Formula  Space group  Functional  Absorption of a small sphere in water (400 to 700 nm) [μm²/μm³]  Absorption of a small sphere in water (700 to 1350 nm) [μm²/μm³]
Rh3SrGe2  P6/mmm, hexagonal  r²SCAN  22  4.2
Zn2Zr6Hf  P-1, triclinic  r²SCAN  14  4.1
IrRuLa4  Cmmm, orthorhombic  r²SCAN  17  4.0
ordered LiMg0.5Zn0.5PdGa  P-4m2, tetragonal  r²SCAN  30  1.5
In3RuY3Si2  P-62m, hexagonal  r²SCAN  9.4  3.9
Mg5Ag4Bi  P4/mmm  r²SCAN  11  2.2
ZnMg5  Cm, monoclinic  r²SCAN  4.3  1.2
La6Mg2ON  Fm-3m  r²SCAN+rVV10  28  6.5